DFT results

Crystal; Space group; Theory; E_form [eV/atom]
B2 LiAg; -; DFT (r2SCAN); -0.16
Sr2Mn(PO4)(P2O7); P21/c; r²SCAN+U; -2.85